DFT results

Formula; Symmetry; Method; Density of electronic states at εF [per eV per atom]
orthorhombic GeOsTi; Ima2, orthorhombic; DFT-r2SCAN; 0.27
orthorhombic AuC2Hf4; Cmcm, orthorhombic; DFT-r2SCAN; 0.38
Au4SnSb3; Imm2; DFT-r2SCAN; 0.37
tetragonal AgCaMg2; P4/nmm, tetragonal; DFT-r2SCAN; 0.52
cubic Ag7Ga; Fm-3m, cubic; DFT-r2SCAN; 0.24
TaRuAs; Pnma; DFT-r2SCAN; 0.22
orthorhombic F5O2Zn2; Cmmm, orthorhombic; DFT-r2SCAN; 0.39
Zr5Sb; Cmmm; DFT-r2SCAN; 1.13
hexagonal AuCuIrMg3Y3; P-6, hexagonal; DFT-r2SCAN; 0.87
orthorhombic In6Pd5Pt; Cmmm, orthorhombic; DFT-r2SCAN; 0.29
Ca2NiIr3Sn4; P-4m2; DFT-r2SCAN; 0.58
orthorhombic C5La4Ni2; Pmm2, orthorhombic; DFT-r2SCAN; 0.46
trigonal Cu3Hf4Ir2; P-3m1, trigonal; DFT-r2SCAN; 0.53
tetragonal AlPd4Si3Y2; P-4m2, tetragonal; DFT-r2SCAN; 0.47
Sr2MgAg2Zn; Ibam; DFT-r2SCAN; 0.62
tetragonal ordered Hf0.5Ti0.5Pt3; P4/mmm, tetragonal; DFT-r2SCAN; 0.14